Simulation summary

Crystal  Space group  Case  Functional  Result
tetragonal Ag4Mg2Eu  I4/mmm  -  BEEF-vdW  reflectance at 589 nm 74.42 %; refractive index at 589 nm 1.222; extinction coefficient at 589 nm 3.764; refractive index at 193 nm 0.866; extinction coefficient at 193 nm 1.361
tetragonal AgMnSc2C  P4/mmm  strained +2.25% in shear between [001] and [110]  MVS  reflectance at 589 nm 39.41 %; refractive index at 589 nm 2.526; extinction coefficient at 589 nm 2.060; refractive index at 193 nm 1.595; extinction coefficient at 193 nm 1.793
monoclinic ordered Ru3Al2Si0.5Ge0.5  C2/m  uniaxially strained by +1% along [100]  DFT-PBEsol  reflectance at 589 nm 32.71 %; refractive index at 589 nm 2.795; extinction coefficient at 589 nm 1.488; refractive index at 193 nm 2.831; extinction coefficient at 193 nm 1.593
monoclinic AgScS2O8  C2/m  -  DFT-HSE06  reflectance at 589 nm 5.955 %; refractive index at 589 nm 1.646; extinction coefficient at 589 nm 0.000; refractive index at 193 nm 1.961; extinction coefficient at 193 nm 0.105
Ru4Pd4Ni  I4/mmm  +1% uniaxial strain along [001]  DFT-PBEsol  reflectance at 589 nm 77.49 %; refractive index at 589 nm 2.626; extinction coefficient at 589 nm 5.790; refractive index at 193 nm 0.782; extinction coefficient at 193 nm 2.095
Bi2GeO5  Cmc21  -  G0W0+BSE  reflectance at 589 nm 15.07 %; refractive index at 589 nm 2.269
tetragonal VZn2S4  I-4  -  DFT-PBEsol  reflectance at 589 nm 28.42 %; refractive index at 589 nm 3.235; extinction coefficient at 589 nm 0.376; refractive index at 193 nm 2.274; extinction coefficient at 193 nm 1.198
orthorhombic GaAlNi3Ti  Pmm2  -  DFT-PBEsol  reflectance at 589 nm 44.27 %; refractive index at 589 nm 3.225; extinction coefficient at 589 nm 2.301; refractive index at 193 nm 1.628; extinction coefficient at 193 nm 2.497
orthorhombic WTaHf2Si2  Pmn21  (2+2) SL  DFT-PBEsol  reflectance at 589 nm 51.04 %; refractive index at 589 nm 3.516; refractive index at 193 nm 2.045; extinction coefficient at 193 nm 2.036